{"formula": "tetragonal SnZn2GeN4", "sg": "I-4", "case": "+1% uniaxial strain along [001]", "xc": "PBEsol", "calculated band gap [eV]": 0.72}